Simulation summary

Crystal, Space group, System, Method, Result
tetragonal Pt3Al, P4/mbm, -, r²SCAN, reflectance (450 nm) 64 %; reflectance (550 nm) 58 %; reflectance (633 nm) 59 %; reflectance (650 nm) 59 %
C4H14N2O10Te2V2, P-1, -, r2SCAN+U+rVV10, elastic constant (C11) 65.1 GPa; elastic constant (C12) 21.0 GPa; elastic constant (C13) 15.8 GPa; elastic constant (C22) 47.5 GPa; elastic constant (C23) 26.3 GPa; elastic constant (C33) 33.7 GPa
PtNi6AgAl8, Cmmm, "neutral Ni vacancy (VNi) (site 2 of 3), 32-site supercell", AM05, density of states within about 0.4 eV of the Fermi level 0.356 states/eV per atom
ordered Hf0.5Zr0.5Al, P4/mmm, -, r²SCAN, shear modulus 65.9 GPa; Young's modulus 166 GPa; Poisson ratio 0.26; density 7.11 g/cm³; hydrostatic bulk modulus 113 GPa; universal anisotropy index 0.89
HfTiV2Si4, Pmmm, -, MACE-MPA-0 (machine-learned potential), volume 14.3 Å³ per atom
KRhRuCl6, P312, -, r2SCAN+rVV10, volume 25.1 Å³ per atom
Ca2AgGaN, P21/m, -, r²SCAN, unscreened plasma energy of free electrons 3.29 eV; least unscreened plasma energy over polarisations 2.23 eV; lowest plasmon 10.75 eV; plasmonic quality −ε1/ε2 at 633 nm 0.28; sunlight absorbed by an opaque piece 47 %
HfZr2IrAu2In3, Amm2, -, r²SCAN, quadrupole coupling size (Zr) 12.9 MHz; highest NQR line (Zr) 3.87 MHz